DFT results

ordered InAs0.25P0.75 [P-43m, No. 215] by ensemble Monte Carlo (on r²SCAN's valleys corrected by HSE06) -> maximum electron drift velocity 2.741 10⁷ cm/s, mean electron velocity over the first 50 nm of travel (E = 100 kV/cm) 5.48 10⁷ cm/s
barium zincate [P3121, No. 152] by ensemble Monte Carlo (on r²SCAN's valleys corrected by HSE06) -> maximum electron drift velocity 1.70 10⁷ cm/s, electric field to reach 90% of the maximum electron drift velocity 360 kV/cm, electron mobility parallel to the electric field (Monte Carlo) 87 cm² V⁻¹ s⁻¹, ensemble-averaged electron energy at a field strength of 300 kV/cm 0.112 eV, mean electron velocity over the first 50 nm of travel (E = 300 kV/cm) 1.32 10⁷ cm/s, electron drift velocity at 300 kV/cm 1.37 10⁷ cm/s